DFT results

* Fm-3m Co(111) on P63/mmc AlTi4N3(0001): r2SCAN+rVV10 work of separation W_sep 5.19 J m⁻², shortest nearest-neighbor distance across the interface 2.38 Å, contact potential difference Φ(Co) − Φ(AlTi4N3) 0.06 eV
* LuNi5 (P6/mmm): r²SCAN CIE 1976 lightness 81, CIE a* 2, CIELAB b* 0.00, CIE 1976 a,b chroma 2